{"formula": "fcc Pd(100)/zircon-type ZrSiO4(110) junction", "xc": "r2SCAN+rVV10", "shortest distance across [Å]": 2.15, "interface dipole [eV]": 0.01}
{"formula": "CuCrO2", "sg": "R-3m", "case": "at 600 K", "xc": "r2SCAN+U", "lattice thermal conductivity [W/(m K)]": 26, "isotopically pure lattice thermal conductivity [W/(m K)]": 26, "lattice thermal conductivity in 100 nm grains [W/(m K)]": 16, "lattice thermal diffusivity [mm²/s]": 7.4, "isochoric heat capacity [MJ/(m³ K)]": 3.50, "heat capacity weighted anharmonic linewidth percent of frequency": 2.6}
{"formula": "SrAu10Ge2", "sg": "Fmmm", "xc": "r2SCAN meta-GGA", "states at the Fermi level [per eV per atom]": 0.32}
{"formula": "VRuFeIn", "sg": "F-43m", "xc": "DFT (PBEsol)", "elastic constant C44 [GPa]": 76.87, "Poisson's ratio (Hill average)": 0.340, "longitudinal speed of sound in a polycrystal [km/s]": 5.821, "transverse speed of sound in a polycrystal [km/s]": 2.864, "elastic Debye temperature [K]": 399.6}
{"formula": "thallium cadmium bromide (TlCdBr3)", "sg": "Pnma, no. 62", "xc": "r2SCAN+rVV10", "calculated least direct gap with spin-orbit coupling [eV]": 3.07}
{"formula": "CdMgP4Si2", "sg": "I-4, no. 82", "case": "P-site C (CP)", "xc": "DD-RSH-CAM", "remark": "further charges may be stable", "transition level above valence band (0/-1) [eV]": 0.40, "transition level below conduction band (0/-1) [eV]": 1.81}
{"formula": "indium titanium oxide (In2Ti2O7)", "sg": "C2/m, no. 12", "case": "(110) slab, 15.6 Å film", "xc": "MS-B86bl", "remark": "doubtful: it includes the strain energy of another functional's geometry", "surface energy [J/m²]": 0.79}
{"formula": "NiFeIrO6", "sg": "P-31c", "xc": "r2SCAN+U", "states at the Fermi level per eV per atom of its element (Ni 3d)": 0.099, "states at the Fermi level per eV per atom of its element (Fe 3d)": 0.19, "states at the Fermi level per eV per atom of its element (Ir 5d)": 0.90, "states at the Fermi level per eV per atom of its element (O 2p)": 0.33}
{"formula": "Li2P2S6", "sg": "C2/m, no. 12", "case": "electrons in the conduction band", "xc": "r2SCAN + SOC", "Seebeck coefficient at 900 K (doping 1e+18 per cm³) [μV/K]": -715, "Seebeck coefficient at 900 K (doping 1e+19 per cm³) [μV/K]": -517, "Seebeck coefficient at 900 K (doping 1e+20 per cm³) [μV/K]": -321, "Seebeck coefficient at 900 K (doping 1e+21 per cm³) [μV/K]": -140}
{"formula": "Mg2O6SrTe", "sg": "R-3, no. 148", "xc": "r2SCAN meta-GGA", "volume [Å³ per atom]": 12.7}
{"formula": "europium hafnium antimonide (Eu3Hf3Sb4)", "sg": "P-6m2, no. 187", "xc": "r2SCAN meta-GGA", "volume [Å³ per atom]": 30.5}
{"formula": "CdCu2GeSe2Te2", "sg": "Fmm2, no. 42", "case": "Cd-site Li (LiCd)", "xc": "HSE06 hybrid DFT", "transition level above valence band (0/-1) [eV]": 0.03, "transition level below conduction band (0/-1) [eV]": 0.58}
{"formula": "Ca-Rh-Pd-Ga compound CaRhPdGa2", "sg": "I-4m2, no. 119", "xc": "r2SCAN meta-GGA", "field gradient Vzz (Pd) [×10²¹ V/m²]": 4.48, "field gradient's asymmetry (Pd)": 0.00, "quadrupole coupling size (Pd) [MHz]": 71.6, "highest NQR line (Pd) [MHz]": 21.5, "field gradient Vzz (Ga) [×10²¹ V/m²]": 1.91, "field gradient's asymmetry (Ga)": 0.99}
{"formula": "Ba2Mg4InSn3", "sg": "P-4m2", "xc": "r2SCAN meta-GGA", "states at Fermi level with spin-orbit coupling [per eV per atom]": 0.29}
{"formula": "Ta-Ir-Ni compound TaIr6Ni2", "sg": "C2/m, no. 12", "xc": "MACE-MPA-0 (machine-learned potential)", "lowest optical phonon at the zone centre (negative if imaginary) [cm⁻¹]": 77.16}
{"formula": "W2RuPd2Si4", "sg": "P3m1", "xc": "DFT (PBEsol)", "density of states within about 0.2 eV of the Fermi level [states/eV per atom]": 0.397, "shear modulus (Hill average) [GPa]": 50.99, "Young's modulus (Hill average) [GPa]": 139.8, "elastic constant C11 [GPa]": 253.8, "elastic constant C12 [GPa]": 156.2, "elastic constant C13 [GPa]": 137.4}
{"formula": "Y6Rh2Al", "sg": "Immm", "xc": "r2SCAN meta-GGA", "wavelength (dip in reflectance) [nm]": 620, "reflectance (dip in reflectance) [%]": 52}
{"formula": "manganese scandium oxide (Mn2ScO6)", "sg": "P-31m, no. 162", "xc": "r2SCAN+U", "interband ε2 (0.5 eV)": 13, "interband ε2 (0.75 eV)": 13, "interband ε2 (1 eV)": 3.7, "interband ε2 (1.25 eV)": 1.6, "interband ε2 (1.5 eV)": 2.5, "interband ε2 (2 eV)": 1.2}
{"formula": "barium phosphide (Ba5P8)", "sg": "C2/m, no. 12", "xc": "HSE06 hybrid DFT", "calculated band gap [eV]": 1.47}
{"formula": "LaAuO2", "sg": "P2/c", "xc": "HSE06 hybrid DFT", "volume [Å³ per atom]": 18.2}
{"formula": "CaCu2O20Si8", "sg": "P-42_1c, no. 114", "xc": "r2SCAN meta-GGA", "energy above hull [meV/atom]": 71, "cohesive energy [eV/atom]": 5.96, "density [g/cm³]": 2.99}
{"formula": "Sr-Sn compound SrSn4", "sg": "Imma, no. 74", "xc": "r2SCAN meta-GGA", "resistivity times mean free path along worst axis [×10⁻¹⁶ Ω m²]": 29.2}
{"formula": "Sc-Ni-Pt-Cu compound ScNiPtCu", "sg": "Pmmm, no. 47", "case": "(001) slab, outermost layer PtCu, subsurface ScNi and, on the other side, outermost layer ScNi, subsurface PtCu", "xc": "r2SCAN meta-GGA", "mean surface energy [J/m²]": 1.91, "mean tensile surface stress averaged over directions [N/m]": 2.2}
{"formula": "Hf6FeGa2", "sg": "P-62m", "xc": "r2SCAN meta-GGA", "net moment [μB per atom]": 0.00}
{"formula": "ZrN contact to BeTe(110)", "xc": "r2SCAN with HSE06 band edges", "remark": "this method failed a lab check: a barrier's change between two contacts on one III–V crystal; this method failed a lab check: a barrier's change between two nitrides or other such compounds on Si or Ge", "electron barrier [eV]": 1.46, "hole barrier [eV]": 0.951}
{"formula": "MgAgAs-type ErPdSb", "xc": "r2SCANh", "isotropic shear modulus [GPa]": 51.9, "isotropic Young's modulus [GPa]": 133, "isotropic Poisson's ratio": 0.283, "elastic constant C11 [GPa]": 163, "elastic constant C12 [GPa]": 72.1, "elastic constant C13 [GPa]": 72.1, "measured": "Young's modulus = 123 GPa (half-Heusler, polycrystal, PEM)"}
{"formula": "AsF3IK", "sg": "P-1, no. 2", "xc": "r2SCAN meta-GGA", "energy above hull [meV/atom]": 0.0, "cohesive energy [eV/atom]": 3.39, "density [g/cm³]": 3.55, "formation energy with spin-orbit coupling [eV/atom]": -2.113}
{"formula": "Al2CuNiPt2Ti2", "sg": "P-4m2, no. 115", "case": "at 10 GPa", "xc": "HSE06 hybrid DFT", "lowest optical phonon at the zone centre (negative if imaginary) [cm⁻¹]": 55.92}
{"formula": "NiCuZnAl", "sg": "P4mm", "case": "(110) surface, 4.1 Å film", "xc": "r2SCAN meta-GGA", "density of states within about 0.2 eV of the Fermi level [states/eV per atom]": 0.580}
{"formula": "copper palladium selenide (CuPd4Se8)", "sg": "R-3m, no. 166", "xc": "r2SCAN meta-GGA", "electrons per atom (filled shells, Cu 3d)": 9.6, "band centre from the Fermi level (filled shells, Cu 3d) [eV]": -2.56, "electrons per atom (filled shells, Pd 4d)": 8.7, "band centre from the Fermi level (filled shells, Pd 4d) [eV]": -4.00, "electrons per atom (filled shells, Se 4p)": 4.4, "band centre from the Fermi level (filled shells, Se 4p) [eV]": -3.42}
{"formula": "monoclinic Ni3Sn4(001)/cubic NaCl(100) junction", "xc": "r2SCAN+rVV10", "shortest distance across [Å]": 2.94, "interface dipole [eV]": 0.983}
{"formula": "La-Mg-Ir-Au compound La2Mg4IrAu", "sg": "Amm2, no. 38", "xc": "r2SCAN meta-GGA", "colour CIELAB (L*)": 80, "colour CIELAB (a*)": 1, "colour CIELAB (b*)": 0.00, "colour CIELAB (C*)": 1}